First-principles data

When monoclinic AsN (Cm, #8) is calculated with r²SCAN+rVV10, the second-order elastic constant C44 is 1.6 GPa, the second-order elastic constant C55 is 2.7 GPa, the second-order elastic constant C66 is 30.1 GPa, the second-order elastic constant C15 is 0.3 GPa, the second-order elastic constant C25 is -0.5 GPa and the second-order elastic constant C35 is 0.2 GPa.

When tetragonal SrRh2Sn2 (P4/nmm, #129) is calculated with r2SCAN, the second-order elastic constant C11 is 137 GPa, the second-order elastic constant C12 is 72.7 GPa, the second-order elastic constant C13 is 86.6 GPa, the second-order elastic constant C33 is 132 GPa, the second-order elastic constant C44 is 33.3 GPa and the second-order elastic constant C66 is 35.4 GPa.

When monoclinic BaMnFeF7 (P21/c, #14) is calculated with r²SCAN+U, the second-order elastic constant C44 is 28.3 GPa, the second-order elastic constant C55 is 28.2 GPa, the second-order elastic constant C66 is 12.3 GPa, the second-order elastic constant C15 is 9.9 GPa, the second-order elastic constant C25 is 5.6 GPa and the second-order elastic constant C35 is 1.9 GPa.

When orthorhombic Y2TiO5 (Pnma, #62) is calculated with r2SCAN, the second-order elastic constant C44 is 102 GPa, the second-order elastic constant C55 is 58.9 GPa and the second-order elastic constant C66 is 71.8 GPa.

When rhombohedral YBi2ScO6 (R3, #146) is calculated with r2SCAN, the second-order elastic constant C11 is 140 GPa, the second-order elastic constant C12 is 76.6 GPa, the second-order elastic constant C13 is 23.6 GPa, the second-order elastic constant C33 is 93.8 GPa, the second-order elastic constant C44 is 30.2 GPa and the second-order elastic constant C14 is 14.5 GPa.

We ran r2SCAN on monoclinic Mg2ZnN2 (C2/m, #12) and found that its second-order elastic constant C44 is 35.6 GPa, its second-order elastic constant C55 is 39.3 GPa, its second-order elastic constant C66 is 65.2 GPa, its second-order elastic constant C15 is 5.0 GPa, its second-order elastic constant C25 is -6.5 GPa and its second-order elastic constant C35 is 15.0 GPa.

When Cs2ZrW3O12 (C2) is calculated with r2SCAN, the second-order elastic constant C44 is 71.7 GPa, the second-order elastic constant C55 is 70.7 GPa, the second-order elastic constant C66 is 41.1 GPa, the second-order elastic constant C15 is -17.5 GPa, the second-order elastic constant C25 is 15.6 GPa and the second-order elastic constant C35 is 0.9 GPa.

When monoclinic LaErS3 (P21/m, #11) is calculated with r2SCAN, the second-order elastic constant C11 is 125 GPa, the second-order elastic constant C12 is 51.4 GPa, the second-order elastic constant C13 is 53.8 GPa, the second-order elastic constant C22 is 150 GPa, the second-order elastic constant C23 is 55.0 GPa and the second-order elastic constant C33 is 126 GPa.

When tetragonal La6YAl (P4/mmm, #123) is calculated with r2SCAN, the second-order elastic constant C11 is 49.5 GPa, the second-order elastic constant C12 is 25.3 GPa, the second-order elastic constant C13 is 22.6 GPa, the second-order elastic constant C33 is 45.8 GPa, the second-order elastic constant C44 is 21.7 GPa and the second-order elastic constant C66 is 27.6 GPa.

When monoclinic La4GeAsTe2 (P2/m, #10) is calculated with r²SCAN+rVV10, the second-order elastic constant C46 is 20.5 GPa.

When rhombohedral MgPd4Ga3 (R3, #146) is calculated with r2SCAN, the second-order elastic constant C15 is -6.2 GPa.

When tetragonal Cu2BeSnTe4 (I-4, #82) is calculated with r²SCAN+rVV10, the second-order elastic constant C16 is 0.4 GPa.